At the rVV10 level, a free-standing 2D crystal of TiOCl (No. 59) (2 ML) shows a cleavage energy E_cl of 0.29 J/m².
At the r²SCAN+D3(BJ) level, a free-standing 2D crystal of HfSn3S8 (No. 164) (3 ML) shows a cleavage energy E_cl of 0.32 J/m².
According to r²SCAN+D3(BJ), a free-standing 2D crystal of BiSb5Se2Te7 (No. 8) (2 ML) has a cleavage energy E_cl of 0.30 J/m².
At the DFT-LDA level, a free-standing 2D crystal of NiBNBi (No. 129) (2 ML) shows a cleavage energy E_cl of 0.49 J/m².
At the rev-vdW-DF2 level, a sheet of PbSe (Cmcm) (2 layers) shows a cleavage energy E_cl of 0.43 J/m².
According to PET-OMAD-S+D3(BJ) (machine-learned potential), a free-standing 2D crystal of Mo3S5Se (No. 8) (layer number N = 1) has a cleavage energy E_cl of 0.88 J/m².
According to PBE+D3(BJ), a free-standing 2D crystal of hexagonal GaTe (No. 194) (2 ML) has a cleavage energy E_cl of 0.31 J/m².
According to DFT-LDA, a sheet of γ-GaSe (R3m) (4 layers) has a cleavage energy E_cl of 0.15 J/m².